Computed values

HSE predicts that MnZnCu2S4 (space group #121) has a calculated band gap in one spin channel of 3.63 eV.
HSE gives Sr4MnFe3O12 (space group Im-3m) a calculated band gap in one spin channel of 2.04 eV.